Within DFT-LDA, PbSiPAs (space group R3m) is found to have a conventional cell volume (hexagonal axes, Z = 3) of 319.6 Å³.
Rh2Zr2ZnMg (space group Imma, #74) was studied in vdW-DF3-opt1, where its conventional cell volume equals 402.3 Å³, its number of formula units Z equals 4 and its volume per atom equals 16.76 Å³.
ZnRhCa4 (space group C2/c, #15) was studied in r²SCAN, where its conventional cell volume equals 699.8 Å³, its number of formula units Z equals 4 and its volume per atom equals 29.16 Å³.
Within GGA-PBEsol, AgNb (space group Cmme, #67) is found to have a conventional cell volume of 136.2 Å³ and a number of formula units Z of 4.